DFT results

1. CaAu2InGa in P4/nmm, no. 129: r2SCAN density of states at the Fermi level with spin-orbit coupling 0.40 per eV per atom
2. BaGeTeO6 in P-6c2, no. 188, Sb-for-Te substitution: r2SCAN with HSE06 band edges (remark: further charges may be stable) ZPL of the conduction-band-to-defect transition (initial charge state 0) 3.17 eV, lattice reorganization energy λ (e⁻ capture, initial q = 0) 1.56 eV, average phonon energy for electron capture in charge state 0 62 meV, lower-bound Huang-Rhys factor for capture of an electron by the defect with charge 0 24.9, classical barrier height Eb for radiationless electron capture at defect charge 0 0.42 eV, photoluminescence peak energy for radiative recombination of a conduction-band electron with the defect in charge state 0 1.61 eV
3. Mo4Co2CuNi in Pmm2, no. 25, 2/2 SL: r2SCAN formation energy 0.16 eV/atom
4. Rb2KNaCu2As2 in Pm, no. 6: PBEsol0 theoretical Eg 2.01 eV
5. Cs3ScAs2 in Ibam, no. 72: r2SCAN + SOC SOC-induced valence-band spin splitting 0.00 meV, α (VB spin splitting) 0.00 eV Å, conduction-band spin splitting 0.00 meV, conduction-band spin-splitting constant α 0.00 eV Å
6. Hf3Zr3CN5 in Pmm2, no. 25, As-for-N substitution (site 3 of 5), substitution level 1/10: r2SCAN density of states N(E) averaged over approximately EF ± 0.4 eV 0.283 states/eV per atom
7. MgRuZn2 in P4/mmm: r2SCAN mean interband ε″ (800–2500 nm) 21
8. CeCdBr6 in C2/m, no. 12: r2SCAN+rVV10 shifted to the HSE06 gap nb(589 nm) 2.23, index of refraction at 589 nm for light polarized 53° from the c-axis 2.34, index of refraction at 589 nm along a principal axis tilted 33° from a 2.40
9. nitratine (NaNO3) in R-3c, holes: HSE06 + SOC (remark: The holes are so heavy that they may hop rather than move in bands, which the calculation assumes) (S²σ/τ)_max at T = 300 K 27 ×10¹⁰ W/(m K² s), (S²σ/τ)_max at T = 600 K 29 ×10¹⁰ W/(m K² s), (S²σ/τ)_max at T = 900 K 26 ×10¹⁰ W/(m K² s)
10. Ti6IrCu in I4/mmm, no. 139: r2SCAN largest atomic magnetic moment 1.11 Bohr magnetons, saturation magnetisation μ_0M_s 0.63 T, magnitude of the spin polarisation of the Fermi-level density of states 10 %, energy of the lowest non-ferromagnetic order relative to the ferromagnetic state 14 meV per magnetic atom
11. La2Cr2C3 in C2/m: r2SCAN formation energy -0.22 eV/atom
12. ReRu2OsIr4 in Amm2, no. 38: r2SCAN magnetization M 0.00 Bohr magnetons per atom
13. La3CoSiS7 in P63, no. 173: r2SCAN mean atomic spin moment of cobalt including its induced spin density 1.98 Bohr magnetons
14. MgHgZn2Se4 in P-4m2, -1.5% biaxial strain in the (001) plane: WC (remark: without LO-TO splitting) highest Γ-point phonon frequency 337 cm-1
15. Zn2MnPN4 in I-42m: HSE06 ε∞ 7.68, n 2.77, optical birefringence 0.504, sub-bandgap reflectance 0.221, electronic polarizability αe 14.1 Å³ per formula unit
16. Li8Nd7Ge10 in Cmmm, no. 65: r2SCAN closest Ge–Ge contact distance 2.49 Å, NN Li–Ge separation 2.59 Å, closest Li–Li contact distance 2.59 Å, NN Nd–Ge separation 3.11 Å, NN Li–Nd separation 3.13 Å